DFT results

Compound & Case & Functional & Remark & Maximum stable charge [e] & min. stable charge state [e] \\
\hline
α-GaN & (Mg$_{Ga}$–Mg$_{Ga}$) defect complex & DFT-HSE06 & shallow levels aren't counted & -1 & -2 \\